Calculated properties

DFT-r2SCAN predicts that tetragonal beryllium chromium telluride (Be$_{2}$CrTe$_{3}$) [P4$_{2}$/mmc] has a total moment μ$_{tot}$ of 0.00 μB per formula unit.
DFT-r2SCAN predicts that orthorhombic ZrTiMn$_{2}$Co$_{2}$ intermetallic [C222$_{1}$] (remark: doubtful; another spin order may be lower) has a net magnetic moment of 5.57 μB/formula unit.
DFT-r2SCAN gives orthorhombic potassium platinum germanide (KPtGe) [Pnma] a total magnetic moment per formula unit of 0.00 μB.
DFT-r2SCAN predicts that trigonal tantalum mercury carbide (Ta$_{3}$Hg$_{2}$C$_{2}$) [P-3m1] has a magnetic moment per formula unit of 0.00 μB.
DFT-r2SCAN predicts that cubic LuYPtAg intermetallic [F-43m] has a total magnetic moment per formula unit of 0.00 μB.
r²SCAN+D3(BJ)-ATM predicts that cubic strontium titanium ruthenium oxide (Sr$_{2}$TiRuO$_{6}$) [Fm-3m] has a total magnetic moment per formula unit of 2.0 μB.
TASK gives tetragonal Sc$_{3}$CoPd$_{2}$ intermetallic [P4/mmm] (remark: other calculations of this phase find no net moment) a net moment per formula unit of 0.59 μB.
r²SCAN+U gives CsFeGeO4 [P63] a total spin moment of 0.00 μB per formula unit.
DFT-r2SCAN predicts that tetragonal potassium lanthanum chloride (KLa$_{2}$Cl$_{5}$) [I4/mcm] has a net moment per formula unit of 0.00 μB.
DFT-r2SCAN predicts that ε-NbN has a magnetic moment per formula unit of 0.00 μB.
r²SCAN+rVV10 gives cubic calcium indium tin antimonide (CaInSn$_{3}$Sb$_{3}$) [Pm-3m] a magnetic moment of 0.00 μB per formula unit.
r²SCAN+rVV10 gives orthorhombic strontium copper oxide (Sr$_{2}$CuO$_{3}$) [Immm] a magnetic moment of 0.00 μB per formula unit.
DFT-r2SCAN gives tetragonal lithium gold fluoride (Li$_{2}$AuF$_{5}$) [I4/mcm] a net moment m per formula unit of 0.00 Bohr magnetons.
DFT-PBEsol gives tetragonal Ti$_{2}$V$_{5}$Al intermetallic [P4/mmm] a total spin moment of 0.00 μB per formula unit.
DFT-r2SCAN gives Sc4Cr2O9 [P-3c1] a total magnetic moment per formula unit of 0.00 μB.
DFT-r2SCAN gives Sc2ZrWRu4 [R-3m] a magnetic moment per formula unit of 0.00 μB.